{"compound": "monoclinic Bi3Se2S2", "space_group": "C2/m, No. 12", "method": "PBEsol", "unit cell volume (Z = 2) [Å³]": 410.6, "volume per atom [Å³]": 29.33}
{"compound": "orthorhombic CaAg6Zn6", "space_group": "Immm, No. 71", "method": "r2SCAN", "unit cell volume [Å³]": 434.2, "number of formula units Z": 2}
{"compound": "tetragonal PdO", "space_group": "P42/mmc", "method": "r2SCAN", "unit cell volume [Å³]": 50.04, "number of atoms in the cell": 4, "volume per atom [Å³]": 12.51}
{"compound": "Zn2SSe", "space_group": "P3m1", "method": "LDA", "unit cell volume [Å³]": 80.61, "number of formula units Z": 1, "volume per atom [Å³]": 20.15}
{"compound": "tetragonal Cd4S2TeSe", "space_group": "I-42m, No. 121", "method": "PBEsol", "unit cell volume [Å³]": 445.0, "number of formula units Z": 2}
{"compound": "orthorhombic ordered GaP0.8Sb0.2", "space_group": "Imm2, No. 44", "method": "PBE", "unit cell volume [Å³]": 448.6, "number of atoms in the cell": 20, "volume per atom [Å³]": 22.43}
{"compound": "tetragonal NbRh8", "space_group": "I4/mmm, No. 139", "method": "r2SCAN+SOC", "unit cell volume (18 atoms) [Å³]": 253.9}
{"compound": "trigonal Cd4SSe3", "space_group": "P3m1, No. 156", "method": "PET-OMAD-S (machine-learned potential)", "unit cell volume [Å³]": 218.2, "number of formula units Z": 1}
{"compound": "tetragonal Cs15V(PO4)4Se4", "space_group": "I-4, No. 82", "method": "r2SCAN", "unit cell volume (80 atoms) [Å³]": 2111}
{"compound": "tetragonal Cr3Ni3Pd", "space_group": "P4/mmm, No. 123", "method": "r2SCAN", "unit cell volume (14 atoms) [Å³]": 173.3}
{"compound": "trigonal MgZn5O6", "space_group": "P3m1, No. 156", "method": "PET-MAD-S 1.6 (machine-learned potential)", "unit cell volume [Å³]": 141.6, "number of formula units Z": 1}
{"compound": "orthorhombic Ir2Ni12CuAg", "space_group": "Cmmm, No. 65", "method": "SevenNet-0 (machine-learned potential)", "unit cell volume [Å³]": 378.9, "number of atoms in the cell": 32}
{"compound": "NbSiC2", "space_group": "Pmn21", "method": "PBEsol", "unit cell volume (Z = 2) [Å³]": 96.23}
{"compound": "tetragonal NaTlTe2", "space_group": "P-4m2, No. 115", "method": "r2SCAN", "unit cell volume [Å³]": 159.2, "number of atoms in the cell": 4}
{"compound": "tetragonal Ti6Zn2C", "space_group": "P4/mmm, No. 123", "method": "r2SCAN", "unit cell volume (Z = 1) [Å³]": 136.0}
{"compound": "BaSc2F8", "space_group": "Amm2", "method": "r2SCAN", "unit cell volume (22 atoms) [Å³]": 407.9}
{"compound": "cubic Nb2CrMn", "space_group": "Fm-3m, No. 225", "method": "PBEsol", "unit cell volume (Z = 4) [Å³]": 225.7}
{"compound": "Al3BP3As", "space_group": "Pmm2", "method": "PBEsol", "unit cell volume (8 atoms) [Å³]": 147.9}
{"compound": "ScSi3", "space_group": "Imma", "method": "r2SCAN", "unit cell volume [Å³]": 287.8, "number of formula units Z": 4, "volume per atom [Å³]": 17.99}
{"compound": "cubic K2MgSnO4", "space_group": "F-43m, No. 216", "method": "MACE-MPA-0 (machine-learned potential)", "unit cell volume (Z = 4) [Å³]": 712.0}
{"compound": "orthorhombic CaSe2", "space_group": "Cmcm, No. 63", "method": "TM", "unit cell volume [Å³]": 314.8, "number of formula units Z": 4, "volume per atom [Å³]": 26.23}
{"compound": "monoclinic Cd3ZnTe2Se2", "space_group": "C2, No. 5", "method": "r2SCAN", "unit cell volume [Å³]": 481.9, "number of formula units Z": 2, "volume per atom [Å³]": 30.12}
{"compound": "SrAuZnAs2", "space_group": "I-4m2", "method": "PBEsol", "unit cell volume (Z = 2) [Å³]": 211.0, "volume per atom [Å³]": 21.10}
{"compound": "SrW5Ge3", "space_group": "P4/mmm", "method": "r2SCAN", "unit cell volume [Å³]": 159.0, "number of formula units Z": 1, "volume per atom [Å³]": 17.67}
{"compound": "monoclinic BaSrPd2Te2", "space_group": "Pc, No. 7", "method": "HSE06", "unit cell volume [Å³]": 340.1, "number of formula units Z": 2, "volume per atom [Å³]": 28.34}
{"compound": "monoclinic ordered Hf0.375Zr0.625Si", "space_group": "Pm, No. 6", "method": "PET-MAD-S 1.6 (machine-learned potential)", "unit cell volume [Å³]": 278.6, "number of atoms in the cell": 16}
{"compound": "KNa(HNO3)4(NO3)2", "space_group": "P1", "method": "r2SCAN+rVV10", "unit cell volume [Å³]": 341.7, "number of formula units Z": 1}
{"compound": "Sn2SSe", "space_group": "R-3m", "method": "MACE-MPA-0 (machine-learned potential)", "unit cell volume (hexagonal axes, 12 atoms) [Å³]": 317.3}
{"compound": "chalcopyrite CuAlTe2", "method": "HSE06", "unit cell volume (Z = 4) [Å³]": 442.7}
{"compound": "orthorhombic BiMoO4", "space_group": "Cmcm, No. 63", "method": "vdW-DF3-opt2", "unit cell volume [Å³]": 327.1, "number of formula units Z": 4}
{"compound": "tetragonal Ba4Zn6TlInSn8", "space_group": "I-42m, No. 121", "method": "HSE03", "unit cell volume (40 atoms) [Å³]": 1097, "volume per atom [Å³]": 27.43}
{"compound": "orthorhombic ScAlB4", "space_group": "Pmmm, No. 47", "method": "PBE", "unit cell volume [Å³]": 55.39, "number of atoms in the cell": 6}